DFT results

Experiment gives NbCo3 (C15, Fd-3m) a saturation moment per atom of 0.128 μB. Within PBEsol, NbCo3 [No. 139] (remark: doubtful) is found to have a net spin moment of 0.5 μB per atom.
Sr2Pd3CuGe4 [No. 115] was studied in r2SCAN (remark: metallic, and in good metals electrons carry most of the heat), where its electronic contribution to the thermal conductivity at 300 K (Wiedemann–Franz law) equals 21 W m⁻¹ K⁻¹, its bulk modulus divided by modulus of rigidity equals 2.91, its vl equals 4.27 km s⁻¹, its transverse sound velocity equals 2.07 km s⁻¹, its mean sound velocity vm equals 2.33 km s⁻¹, its TD equals 258 K and its glass limit of κ_lat equals 0.65 W m⁻¹ K⁻¹.
BaV2O6 [No. 162] was studied in r2SCAN, where its mh (∥ ab) equals 1.1 m₀ and its hole effective mass along [001] equals 1.4 m₀.
S on F's site in Al2Sn(BO3)2F2 [I41/amd] was studied in r²SCAN with HSE06 band edges, where its number of unpaired electrons (q = +2) equals 1, its number of unpaired electrons (q = +1) equals 0.00, its number of unpaired electrons (q = 0) equals 1 and its number of unpaired electrons (q = -1) equals 0.00.
Within PET-OMat-S (machine-learned potential), BeMgGe2As4 [No. 121] is found to have a C44 of 44.46 GPa, a VRH Poisson's ratio of 0.263, an aggregate compressional wave velocity VP of 4.843 km s⁻¹, a transverse elastic wave velocity in the polycrystal of 2.746 km s⁻¹ and a Debye temperature from elastic wave velocities of 320.4 K.
Within PBEsol, B4 MgSe (under uniaxial strain of +1.5% in the [1-100] direction) is found to have a min. optical phonon freq. at Γ (imag. as negative) of 54.17 cm^-1.
CaTcCl6 [C2/m] was studied in r²SCAN+rVV10, where its ΔE to next VB (same spin) equals 0.01 eV.
Within r2SCAN, MnFeRh4Ga2 [No. 123] is found to have an absorptive part of the interband relative permittivity at 0.5 eV of 9.4, an absorptive part of the interband relative permittivity at 0.75 eV of 19, an absorptive part of the interband relative permittivity at 1 eV of 23, an absorptive part of the interband relative permittivity at 1.25 eV of 27, an absorptive part of the interband relative permittivity at 1.5 eV of 28 and an absorptive part of the interband relative permittivity at 2 eV of 23.
VCrCo [P4/nmm] was studied in r2SCAN, where its net spin moment equals 0.0 μB per atom.
Within r2SCAN, CaLa2Ni8Pt [No. 166] is found to have a computed band gap including spin-orbit coupling of 0.00 eV.
Within r²SCAN+U shifted to the HSE06 gap, Mn5Ti3O16 [No. 8] is found to have a principal index of refraction at λ = 589 nm with vibration direction 4° from c of 2.50, a principal refractive index at 589 nm (axis close to the bc-plane normal) of 2.61 and a refractive index n along [010] at λ = 589 nm of 2.63.
Mg4Ir2In5 [No. 10] was studied in r2SCAN, where its ρ × λ (worst axis) equals 19.0 ×10⁻¹⁶ Ω m².
La3FeAg [No. 12] was studied in r2SCAN, where its orbital-resolved DOS at EF for La 5d (eV⁻¹ per La atom) equals 0.92, its orbital-resolved DOS at EF for La 4f (eV⁻¹ per La atom) equals 0.096, its orbital-resolved DOS at EF for Fe 3d (eV⁻¹ per Fe atom) equals 0.51 and its orbital-resolved DOS at EF for Ag 4d (eV⁻¹ per Ag atom) equals 0.034.
Within HISS, Y4Ag3Zn [No. 123] is found to have a computed bandgap of 0.0 eV.
Within r2SCAN, PbBi6O4(PO4)4 [No. 2] is found to have a first-order pressure coefficient of the electronic gap of 7.0 meV/GPa, a computed band gap volume deformation potential of -0.47 eV, a computed direct band gap deformation potential ∂Eg,dir/∂ln V of -2.29 eV and a bulk modulus of elasticity of 66.4 GPa.
CaCoBN [No. 129] was studied in r2SCAN, where its nearest-neighbour B–N distance equals 1.38 angstrom, its nearest-neighbour Co–B distance equals 2.17 angstrom and its nearest-neighbour Ca–N distance equals 2.45 angstrom.
Within r2SCAN, RbCr5S8 [C2/m] (at 300 K) is found to have a 50% thermal conductivity accumulation frequency of 98 cm^-1 and a 90% thermal conductivity accumulation frequency of 199 cm^-1.
FeC6Ge2N6 [No. 147] (at p = 1 GPa) was studied in HSE06+BSE (remark: doubtful: the cells may differ in a second way, such as a distortion that only some of them made, so their differences needn't come from the stated change), where its lowest bright exciton energy equals 4.305 eV and its index of refraction n at a wavelength of 589 nm accounting for electron-hole attraction equals 2.193.
Within r2SCAN, KSr3Ti2Ta2O12 [No. 115] is found to have a net spin moment of 0.0 μB per atom.
the Cmcm hafnium disilicide (021)/Cmcm indium vanadate (112) interface was studied in r²SCAN+rVV10, where its shortest distance across the interface equals 1.67 angstrom and its interface dipole barrier equals -0.79 eV.
ordered Mg0.5Zn0.5Mn2S4 [No. 119] was studied in r2SCAN, where its formation energy per atom equals -1.0 eV per atom.
The 121Sb Mössbauer spectrum of TlSr2SbO6 [No. 14] was studied in r2SCAN, where its isomeric shift of Sb referred to InSb equals 7.80 mm/s, its eQV_zz(Sb) equals -0.44 mm/s, its electric field gradient (EFG) Vzz at antimony nuclei equals 1.00 ×10²¹ V/m² and its ηQ(Sb) equals 0.40.
Within r²SCAN+rVV10, Sb2Se3 [No. 14] (at T = 300 K) is found to have a median speed of the phonons responsible for heat conduction along the hardest heat-flow direction of 0.96 km s⁻¹ and a median phonon scattering time for heat-carrying modes in the direction of poorest heat conduction of 20 ps.
Tl2Ni3F8 [No. 12] was studied in HSE06, where its computed smallest direct gap equals 4.97 eV and its computed band gap including spin-orbit coupling equals 4.59 eV.